Computed values

Crystal, Space group, Case, Functional, Remark, Result, expt.
triclinic C₉H₁₂Cl₂N₄, P1̄, -, r²SCAN+rVV10, -, formation energy relative to the convex hull 218 meV atom⁻¹; E_coh 4.59 eV/atom; theoretical density 1.55 g/cc, -
monoclinic AlPtY₂, P2₁/m, -, r²SCAN, -, spectral width of the hyperbolic regime 0.00 eV; average interband dielectric loss factor ε″ over the 800–2500 nm band 40, -
orthorhombic ScTaO₄ (scandium tantalate), Pnc2, -, r²SCAN, -, formation energy relative to the convex hull 17 meV atom⁻¹; E_coh 7.36 eV/atom; theoretical density 6.89 g/cc; heat of formation with spin-orbit effects included -3.462 eV/atom, -
trigonal Mn₂LiK₃Cl₉, P3̄m1, -, r²SCAN+U, -, magnetization M 0.6 μB/atom, -
orthorhombic InLa₃Ge, Fmmm, -, r²SCAN, -, D(E_F) 0.67 per eV per atom, -
monoclinic zirconia, -, complex of Sc replacing Zr and Ti replacing Zr (ScZr–TiZr), PBE0, the host may rearrange around Sc_Zr–Ti_Zr(+1), ε(+/0) − E_v 0.80 eV, -
beta-antimony tetroxide, C2/c, -, GGA-PBEsol, -, lowest zone-center optical phonon frequency (negative if imaginary) 84.94 cm-1; mean high-frequency relative permittivity 5.429; mean long-wavelength refractive index 2.330, "SbO2 (cervantite, Pna21): refractive index 2 (at 589 nm)"
cubic CuRhV₆, Pm3̄, -, r²SCAN, -, ε′(633 nm) -11; imaginary part of the relative permittivity at 633 nm 36, -
"amorphous Ge–Sb–Te–Se (43 at.% Ge, 23 at.% Sb, 16 at.% Te and 18 at.% Se)", -, -, r²SCAN+rVV10, a learned potential made the glass, density (d) 5.399 g/cc; elastic modulus 33.929 GPa; average number of nearest neighbors per atom 3.163; mean bond distance 2.627 angstrom; formation energy E_f 0.031 eV/atom, -
cubic NiFeZrHf, F4̄3m, -, r²SCAN, -, hafnium 5d density of states at the Fermi energy per eV per hafnium atom 0.78; zirconium 4d density of states at the Fermi energy per eV per zirconium atom 0.82; iron 3d density of states at the Fermi energy per eV per iron atom 0.59; nickel 3d density of states at the Fermi energy per eV per nickel atom 1.09, -
rhombohedral ZrSnCl₆, R3̄, on the lattice of SnZrBr6, GGA-PBEsol, without LO-TO splitting, highest optical phonon frequency at Γ 317 cm-1, -
monoclinic Bi₄Ca₂Sr₃, P2₁/c, -, r²SCAN+rVV10, -, average Bader volume of Sr 22.0 Å3; average Bader volume of Ca 16.2 Å3; average Bader volume of Bi 53.7 Å3, -